DFT results

HSE06 run on GeO2 glass, Mo-for-Ge substitution, mean of the individual site values (remark: this method missed its lab check; a learned potential made the glass) finished: vertical level above valence band (charge 0 to +1) = 2.29 eV, vertical level below conduction band (charge 0 to +1) = 2.94 eV, vertical level above valence band (charge -1 to 0) = 3.75 eV, vertical level below conduction band (charge -1 to 0) = 1.47 eV
HSE06 run on TiO2 glass, Mn-for-Ti substitution, mean of the individual site values (remark: this method missed its lab check; a learned potential made the glass) finished: vertical level above valence band (charge 0 to -1) = 3.46 eV, vertical level below conduction band (charge 0 to -1) = 0.78 eV, vertical level above valence band (charge -1 to 0) = 0.62 eV, vertical level below conduction band (charge -1 to 0) = 3.63 eV